When Sr3CaIrO6 (strontium calcium iridium oxide) (space group R-3c, no. 167) is calculated with r2SCAN, the EFG tensor eigenvalue V_zz for Sr is -5.60 ×10²¹ V/m², the quadrupole asymmetry parameter for strontium is 0.53, the Sr NQCC (absolute value) is 41.3 MHz, the highest pure quadrupole resonance frequency of strontium is 6.73 MHz, the EFG tensor eigenvalue V_zz for Ca is -5.76 ×10²¹ V/m² and the quadrupole asymmetry parameter for calcium is 0.08.
When CuHgSI (space group Pna21, no. 33) is calculated with r2SCAN+rVV10, the EFG tensor eigenvalue V_zz for Cu is -2.93 ×10²¹ V/m², the quadrupole asymmetry parameter for copper is 0.98, the Cu NQCC (absolute value) is 15.6 MHz, the highest pure quadrupole resonance frequency of copper is 8.94 MHz, the EFG tensor eigenvalue V_zz for S is -9.98 ×10²¹ V/m² and the quadrupole asymmetry parameter for sulfur is 0.32.
We ran r2SCAN on Li2CuP (space group P63/mmc) and found that its EFG tensor eigenvalue V_zz for Li is 0.00 ×10²¹ V/m², its EFG tensor eigenvalue V_zz for Cu is 9.39 ×10²¹ V/m², its quadrupole asymmetry parameter for copper is 0.00, its Cu NQCC (absolute value) is 49.9 MHz, its highest pure quadrupole resonance frequency of copper is 25.0 MHz and its EFG tensor eigenvalue V_zz for P is -0.24 ×10²¹ V/m².
We ran r2SCAN+U on MnFe3Sb2(PO4)6 (space group P1, no. 1) and found that its EFG tensor eigenvalue V_zz for Mn is 2.07 ×10²¹ V/m², its quadrupole asymmetry parameter for manganese is 0.78, its Mn NQCC (absolute value) is 16.5 MHz and its highest pure quadrupole resonance frequency of manganese is 4.53 MHz.
When the Fe-Ru-Ga compound FeRu4Ga3 (space group I4/mmm, no. 139) is calculated with r2SCAN, the EFG tensor eigenvalue V_zz for Fe is 0.55 ×10²¹ V/m², the quadrupole asymmetry parameter for iron is 0.50, the EFG tensor eigenvalue V_zz for Ru is 2.42 ×10²¹ V/m², the quadrupole asymmetry parameter for ruthenium is 0.09, the Ru NQCC (absolute value) is 26.9 MHz and the highest pure quadrupole resonance frequency of ruthenium is 8.06 MHz.
We ran r2SCAN on La4Pt3Si (lanthanum platinum silicide) (space group Pmm2, no. 25) and found that its EFG tensor eigenvalue V_zz for Si is -2.59 ×10²¹ V/m² and its quadrupole asymmetry parameter for silicon is 0.38.
When YAg2GeSe4 (space group Cm, no. 8) is calculated with r2SCAN, the EFG tensor eigenvalue V_zz for Y is -1.67 ×10²¹ V/m², the quadrupole asymmetry parameter for yttrium is 0.55, the EFG tensor eigenvalue V_zz for Ge is -5.82 ×10²¹ V/m², the quadrupole asymmetry parameter for germanium is 0.22, the Ge NQCC (absolute value) is 27.6 MHz and the highest pure quadrupole resonance frequency of germanium is 4.58 MHz.
We ran r2SCAN on the La-Ni-Sn compound La5NiSn2 (space group Pbam, no. 55) and found that its EFG tensor eigenvalue V_zz for Ni is 1.89 ×10²¹ V/m², its quadrupole asymmetry parameter for nickel is 0.80, its Ni NQCC (absolute value) is 7.39 MHz, its highest pure quadrupole resonance frequency of nickel is 4.07 MHz, its EFG tensor eigenvalue V_zz for Sn is -5.39 ×10²¹ V/m² and its quadrupole asymmetry parameter for tin is 0.94.
We ran r2SCAN on the Sr-Ca-Mg compound Sr2CaMg5 (space group I4/mmm, no. 139) and found that its EFG tensor eigenvalue V_zz for Sr is -2.52 ×10²¹ V/m², its quadrupole asymmetry parameter for strontium is 0.00, its Sr NQCC (absolute value) is 18.6 MHz, its highest pure quadrupole resonance frequency of strontium is 3.10 MHz, its EFG tensor eigenvalue V_zz for Ca is -0.20 ×10²¹ V/m² and its quadrupole asymmetry parameter for calcium is 0.00.
When Eu3SiO6 (space group Cmc21, no. 36) is calculated with r2SCAN, the EFG tensor eigenvalue V_zz for Si is -1.12 ×10²¹ V/m² and the quadrupole asymmetry parameter for silicon is 0.47.
When Ti8Si2C3N3 (space group P-3m1, no. 164) is calculated with r2SCAN, the EFG tensor eigenvalue V_zz for Si is -8.15 ×10²¹ V/m² and the quadrupole asymmetry parameter for silicon is 0.00.
We ran r2SCAN on Ta9VO25 (tantalum vanadium oxide) (space group I-4, no. 82) and found that its EFG tensor eigenvalue V_zz for V is 4.13 ×10²¹ V/m², its quadrupole asymmetry parameter for vanadium is 0.00, its V NQCC (absolute value) is 5.19 MHz and its highest pure quadrupole resonance frequency of vanadium is 1.11 MHz.